1. Li6SrIr3 (P-62m): DFT-r2SCAN unit cell volume 200.0 Å³, number of atoms in the cell 10, volume per atom 20.00 Å³
2. RhSi₂ (I4/mcm, #140): DFT-PBEsol unit cell volume (12 atoms) 166.6 Å³
3. K₂PtBr₆ (P4/mnc, #128): rSCAN unit cell volume (Z = 2) 552.7 Å³
4. AgSn4 (Ccce): DFT-HSE06 unit cell volume 512.7 Å³, number of formula units Z 4
5. Pd12PtCu6 (R-3): DFT-r2SCAN unit cell volume (hexagonal axes, 57 atoms) 795.7 Å³
6. RuSn₂ (I4/mcm, #140): BEEF-vdW unit cell volume (Z = 4) 243.9 Å³
7. quadruple perovskite CaCu₃V₄O₁₂: DFT-PBE unit cell volume (40 atoms) 393.4 Å³
8. Ag₂YGaSe₄ (I4̄, #82): WC unit cell volume (Z = 2) 428.6 Å³
9. NaSnP (P6₃mc, #186): DFT-PBE unit cell volume 157.3 Å³, number of formula units Z 2, volume per atom 26.21 Å³
10. GeSi₂O₆ (P2₁/c, #14): DFT-r2SCAN unit cell volume (36 atoms) 467.3 Å³
11. Sr₈AuN₄ (R3̄m, #166): MACE-MPA-0 (machine-learned potential) unit cell volume (hexagonal axes) 1125 Å³, number of atoms in the cell 39, volume per atom 28.85 Å³
12. NbNi4Co (F-43m): DFT-PBEsol unit cell volume (Z = 4) 276.7 Å³, volume per atom 11.53 Å³
13. GdAlO₃ perovskite: vdW-DF2 unit cell volume (20 atoms) 222.6 Å³, volume per atom 11.13 Å³
14. Ca5Pd2 (C2/c): DFT-r2SCAN unit cell volume 842.5 Å³, number of atoms in the cell 28
15. Cs2NaRhF6 (R-3m): r²SCAN+rVV10 unit cell volume (hexagonal axes) 1007 Å³, number of formula units Z 6
16. Ni₃B (Pnma, #62): DFT-PBE unit cell volume (16 atoms) 151.5 Å³
17. Ti₆Al₂C (Fm3̄m, #225): SevenNet-0 (machine-learned potential) unit cell volume 559.0 Å³, number of formula units Z 4
18. LaNiC₂ (Amm2, #38): DFT-r2SCAN unit cell volume (Z = 2) 111.3 Å³
19. ordered Ta₀.₅Nb₀.₅Mo₀.₅W₀.₅N₂ (Pmm2, #25): CHGNet 0.3.0 (machine-learned potential) unit cell volume (8 atoms) 84.75 Å³, volume per atom 10.59 Å³
20. VMoNi₄ (Pmmm, #47): DFT-r2SCAN unit cell volume 69.48 Å³, number of formula units Z 1
21. TaSbO₅ (P4/nmm, #129): DFT-HSE06 unit cell volume (Z = 2) 195.8 Å³
22. Bi2S3 (R-3m): HSE06+D3 unit cell volume (hexagonal axes) 371.2 Å³, number of formula units Z 3
23. EuCu₃Si₇ (R3̄c, #167): PBE+U unit cell volume (hexagonal axes, 66 atoms) 1042 Å³, volume per atom 15.79 Å³
24. Y₂ZrNi₃Si₃ (P6̄m2, #187): DFT-r2SCAN unit cell volume 153.3 Å³, number of atoms in the cell 9
25. CuPtMn₂ (F4̄3m, #216): DFT-PBEsol (remark: not the ground state) unit cell volume (16 atoms) 211.5 Å³
26. (C6H2O2Cl2)(Cl2) (P-1): r²SCAN+D4 unit cell volume 212.1 Å³, number of atoms in the cell 14
27. W3Te2S4 (P1): r²SCAN+rVV10 unit cell volume 189.0 Å³, number of atoms in the cell 9
28. ScHf₅S₈ (Cm, #8): DFT-r2SCAN unit cell volume (Z = 2) 540.7 Å³, volume per atom 19.31 Å³
29. Ti₃Pt₃Ge₂Si (P3m1, #156): DFT-r2SCAN unit cell volume 155.6 Å³, number of formula units Z 1, volume per atom 17.29 Å³
30. TaWMo (P3m1): PET-OMat-S (machine-learned potential) unit cell volume (3 atoms) 49.86 Å³
31. CuRuCo₄Ni₄ (P2/m, #10): HSEsol unit cell volume (10 atoms) 112.7 Å³
32. ordered LiI₀.₄Br₀.₆ (Cmc2₁, #36): r²SCAN+D4 unit cell volume (40 atoms) 1106 Å³